{"formula": "Ir3PtAl4", "sg": "R-3m", "xc": "TM", "cell volume (hexagonal axes, Z = 3) [Å³]": 325.7}